| Crystal | Space group | Method | Result |
|---|---|---|---|
| orthorhombic Sb2S3 | - | r2SCAN+rVV10 | volume of the conventional unit cell 494.2 Å³; number of formula units Z 4; volume per atom 24.71 Å³ |
| Pb3As2O8 | C2 | SevenNet-0 (machine-learned potential) | volume of the conventional unit cell 435.1 Å³; number of formula units Z 2; volume per atom 16.74 Å³ |
| Ba2AsI | R-3m, #166 | r2SCAN+rVV10 | unit cell volume (hexagonal axes) 495.0 Å³; number of formula units Z 3; volume per atom 41.25 Å³ |
| Na2ScSbS4 | P2/m, #10 | LDA | cell volume V 162.4 Å³; number of formula units Z 1; volume per atom 20.30 Å³ |
| GeS2 | Pnnm, #58 | LDA | conventional cell volume (6 atoms) 118.6 Å³ |
| W4Sn3MoS16 | P-6m2, #187 | PBE+D3(BJ) | conventional cell volume (24 atoms) 459.7 Å³; volume per atom 19.15 Å³ |
| Sm2Pt3Ge5 | Ibam | r²SCAN | unit cell volume (40 atoms) 755.6 Å³ |
| LiGdSn2 | P4/mmm | r²SCAN | cell volume (Z = 1) 95.80 Å³ |